Simulation summary

With r2SCAN meta-GGA, we obtain for Fe4Co (#12) a real relative permittivity (n² − k²) at 633 nm of -3.9 and an imaginary part of the dielectric constant at a wavelength of 633 nm of 19.
Calculations on Cmce LaOS(111) on P-1 In4Sn3O12(001) with r²SCAN+rVV10 yield an ideal work of separation (W_sep) of 1.21 J m⁻², a shortest interatomic distance across the interface of 2.15 Å and an interface dipole of -2.15 eV.
With r²SCAN+rVV10, we obtain for NaAg2InCl6 (#146) a ΔE_hull of 12 meV per atom, a cohesive energy (E_coh) of 3.07 eV per atom and a theoretical density of 3.97 g cm⁻³.
With r2SCAN meta-GGA, we obtain for Y2AuAs (#63) an Im ε_inter at ħω = 0.5 eV of 31, an Im ε_inter at ħω = 0.75 eV of 17, an Im ε_inter at ħω = 1 eV of 9.1, an Im ε_inter at ħω = 1.25 eV of 8.7, an Im ε_inter at ħω = 1.5 eV of 9.9 and an Im ε_inter at ħω = 2 eV of 8.8.
Calculations on BaRuGe3 (I4mm) with r2SCAN meta-GGA yield a perceptual lightness L* of 78, an a* value of 3, a CIE 1976 b* coordinate of 15 and a CIELAB chroma C* of 15.
With r2SCAN meta-GGA, we obtain for NaInOS (#26) an average electron effective mass of 0.32 m_e.
Calculations on Ga5Al3Sb4As4 (#38) (-3% uniaxial deformation along [100]) with B1WC yield a calculated direct gap Eg,dir of 0.800 eV.
Calculations on TaWMo2 (Immm) with r2SCAN meta-GGA yield an avg. Bader vol. (Ta) of 14.7 Å3, an avg. Bader vol. (W) of 17.9 Å3 and an avg. Bader vol. (Mo) of 16.1 Å3.
With r2SCAN meta-GGA, we obtain for the O 1s core level of BaSrTi2O6 (I4mm) (reference: IrO2, in space group 136) a core-level-to-VBM binding energy difference of 527.76 eV, a XPS binding energy shift of -2.24 eV, a core-level shift excluding final-state screening of -3.35 eV and a screening contribution to the core-level shift of 1.11 eV.
With r2SCAN meta-GGA, we obtain for CaPd2Au (P4/mmm) an avg. Bader vol. (Ca) of 11.4 Å3, an avg. Bader vol. (Pd) of 18.9 Å3 and an avg. Bader vol. (Au) of 21.3 Å3.
Calculations on Ba2AuHfSe5 (#36) with r²SCAN+rVV10 yield a compression modulus of 43 GPa.
Calculations on the (100) surface of MnSc2O4 (Fd-3m) (ending in half a plane of Mn over 2 O) with r²SCAN+U yield a magnetization integrated within the sphere around each topmost Mn atom of 3.70 Bohr magnetons.
Calculations on UAu2In (Fm-3m) with r2SCAN meta-GGA yield a real relative permittivity (n² − k²) at 633 nm of -12 and an imaginary part of the dielectric constant at a wavelength of 633 nm of 16.
With r²SCAN + SOC, we obtain for holes in BaSb2F12 (barium hexafluoroantimonate) (#2) (remark: The holes are so heavy that they may hop rather than move in bands, which the calculation assumes) a Seebeck coefficient at room temperature and a carrier concentration of 1e+18 cm⁻³ of 836 uV/K, a Seebeck coefficient at room temperature and a carrier concentration of 1e+19 cm⁻³ of 637 uV/K, a Seebeck coefficient at room temperature and a carrier concentration of 1e+20 cm⁻³ of 439 uV/K and a Seebeck coefficient at room temperature and a carrier concentration of 1e+21 cm⁻³ of 240 uV/K.
With r2SCAN meta-GGA, we obtain for KBaBO3 (#12) a lowest zone-center optical phonon frequency (negative if imaginary) of 67.00 cm-1, an orientationally averaged electronic relative permittivity εr,∞ of 2.960 and a directionally averaged long-wavelength refractive index of 1.721.
Calculations on Cu5Sn (#12) (at the lattice parameters of Pt5Sn) with PET-OMat-S (machine-learned potential) (remark: doubtful: it relaxed to a cell whose proportions differ from the given one's by over 8%; without LO-TO splitting) yield an ω_max(Γ) of 140 cm-1.